Calculated properties

r2SCAN meta-GGA gives Cu2AuAl (P4/mmm) a unit cell volume of 54.64 Å³ and a number of formula units Z of 1.
PET-MAD-S 1.6 (machine-learned potential) gives orthorhombic Sn2GeC5 (Amm2, No. 38) a unit-cell volume (16 atoms) of 197.2 Å³ and a volume per atom of 12.33 Å³.
r2SCAN meta-GGA gives CaTiO3 (Imma) a conventional cell volume (Z = 4) of 223.8 Å³.
GFN1-xTB (tight binding) predicts that orthorhombic Ga3AlPAs3 (Amm2, No. 38) has a unit cell volume of 367.9 Å³ and a number of formula units Z of 2.
MACE-MPA-0+D3(BJ) (machine-learned potential) gives monoclinic InBr3 (C2/m, No. 12) a unit cell volume (16 atoms) of 502.7 Å³.
r²SCANh gives PbZrO4 (P21212) a conventional cell volume (Z = 2) of 152.9 Å³.
r2SCAN meta-GGA gives RhPdPt2 (P4/mmm) a unit cell volume of 59.56 Å³, a number of formula units Z of 1 and a volume per atom of 14.89 Å³.
revTPSS predicts that tetragonal BaAl2ZrO6 (I-42m, No. 121) has a unit cell volume (20 atoms) of 215.5 Å³.
SevenNet-l3i5 (machine-learned potential) predicts that tetragonal K2Zn6O7 (P4_2/mnm, No. 136) has a unit cell volume (Z = 2) of 410.9 Å³ and a volume per atom of 13.70 Å³.
DFT (PBE) predicts that orthorhombic Sc2InN3 (Immm, No. 71) has a unit cell volume of 144.6 Å³ and a number of atoms in the cell of 12.
r2SCAN meta-GGA gives Pb2HfTiO6 (P4mm) a conventional cell volume of 134.8 Å³ and a number of atoms in the cell of 10.
DFT-LDA predicts that cubic Zn2Si (Fm-3m, No. 225) has a unit-cell volume (12 atoms) of 190.0 Å³.